tetragonal ZrVC2 (space group P4/mmm) / PET-OMat-S (machine-learned potential) (remark: without LO-TO splitting) / top optical phonon 698 cm⁻¹
monoclinic Fe5O8 (space group C2/m) / r²SCAN / volume 10 Å³ per atom